Simulation summary

Pb3S2Se (I4/mmm) / PBEsol / conventional cell volume: 318.3 Å³ / number of atoms in the cell: 12 / volume per atom: 26.52 Å³
stannite Cu2HgGeS4 (I-42m) / HSE06 / volume of the conventional unit cell (Z = 2): 322.9 Å³ / volume per atom: 20.18 Å³
ordered Cd0.75Hg0.25S (Amm2) / mBEEF / unit-cell volume (16 atoms): 414.5 Å³ / volume per atom: 25.91 Å³
Mn8Ni9Al18Bi intermetallic (C2/m) / r2SCAN / cell volume V: 961.9 Å³ / number of formula units Z: 2
AtPoSc (Pmmn) / r²SCAN+rVV10 / unit cell volume: 216.4 Å³ / number of formula units Z: 2
hexagonal WC (P-6m2) / r2SCAN / volume of the conventional unit cell: 20.93 Å³ / number of atoms in the cell: 2 / volume per atom: 10.46 Å³
TaNbMo2Al12 (Pmmm) / PBEsol / unit cell volume (16 atoms): 243.8 Å³
Ba2CsO8TlV2 (P3) / r2SCAN / volume of the conventional unit cell: 271.9 Å³ / number of formula units Z: 1
Au2Cu intermetallic (I4/mmm) / TM / conventional cell volume (Z = 2): 91.10 Å³
Na3AuPb4 intermetallic (Pmmn) / r²SCAN+rVV10 / volume of the conventional unit cell (Z = 2): 472.6 Å³
Cr2CoGa intermetallic (P4mm) / r2SCAN / unit cell volume: 100.2 Å³ / number of formula units Z: 2
paratellurite (O2Te) / optB88-vdW / unit cell volume: 179.3 Å³ / number of atoms in the cell: 12